BaNiAlSi2 (No. 166) / PET-MAD, harmonic, on a structure that the potential relaxed and DFT didn't / ratio of the lowest phonon gap's upper edge to its lower (1 if there is no gap) by a learned potential 1 / zero-point energy by a learned potential 41.2 meV per atom / vibrational entropy at 298 K by a learned potential 139.0 J/(mol K)
Ba3Al10GeO20 (No. 12) / DFT-r2SCAN / isochoric heat capacity (50 K) 75 J/(mol K) / isochoric heat capacity (100 K) 204 J/(mol K) / isochoric heat capacity (200 K) 432 J/(mol K) / isochoric heat capacity (298 K) 578 J/(mol K) / isochoric heat capacity (600 K) 758 J/(mol K) / isochoric heat capacity (1000 K) 813 J/(mol K)
Ca2Pt6AlB (No. 166) / DFT-r2SCAN / energy above hull 91 meV/atom / cohesive energy 5.67 eV/atom / states at Fermi level 0.38 per eV per atom / unenhanced Sommerfeld coefficient 9.0 mJ/(mol K²) / density 12.13 g/cm³ / formation energy with spin-orbit coupling -0.828 eV/atom
amorphous 66.7Al2O3-25MgO-8.3SiO2 (mol%) / r2SCAN+rVV10 (remark: a learned potential made the glass) / vibrational entropy at 300 K 1.62 k_B per atom / zero-point energy 90.0 meV/atom